First-principles data

La2Zr2O7 in C2/m | DD-PBE0 | calculated band gap E_g 6.45 eV
YRh2B2 in Fddd | PBEsol | calculated band gap E_g 0.00 eV